Calculations on ZrTaSi₂ (zirconium tantalum silicide) [R3̄m] with DFT-r2SCAN yield a wavenumber of the lowest-lying optical phonon at the Brillouin zone centre (negative if imaginary) of 138.6 cm-1.
With MACE-MPA-0 (machine-learned potential), we obtain for beta′-CuZn ((111)-plane biaxial strain: +1%) a wavenumber of the lowest-lying optical phonon at the Brillouin zone centre (negative if imaginary) of 176.0 cm-1.
With DFT-PBE, we obtain for Pb2HgS2Te [P3m1] a wavenumber of the lowest-lying optical phonon at the Brillouin zone centre (negative if imaginary) of 25.73 cm-1.
With CHGNet 0.3.0+D3(BJ) (machine-learned potential), we obtain for SSeW [P3̄m1] (+0.75% axial strain in the [112̄0] direction) a wavenumber of the lowest-lying optical phonon at the Brillouin zone centre (negative if imaginary) of 19.01 cm-1.
Calculations on B2 AlRu (-3% axial strain in the [001] direction) with DFT (LDA) yield a wavenumber of the lowest-lying optical phonon at the Brillouin zone centre (negative if imaginary) of 321.4 cm-1.
With DFT-PBEsol, we obtain for BGaP₂ [P3m1] a wavenumber of the lowest-lying optical phonon at the Brillouin zone centre (negative if imaginary) of 114.5 cm-1.
With GFN1-xTB (tight binding), we obtain for Pb₃PtSe₂Te₂ [Pm] (remark: doubtful: it relaxed to a cell whose proportions differ from the given one's by over 8%) a wavenumber of the lowest-lying optical phonon at the Brillouin zone centre (negative if imaginary) of 22.12 cm-1.
With DFT-PBE, we obtain for SrGeO3 [R32] a wavenumber of the lowest-lying optical phonon at the Brillouin zone centre (negative if imaginary) of -48.85 cm-1.